Calculated properties

According to DFT-r2SCAN, Mg(HCO$_{2}$)$_{2}$ [P2$_{1}$/c, #14] (remark: without LO-TO splitting) has a highest Γ-point phonon frequency of 3040 cm⁻¹.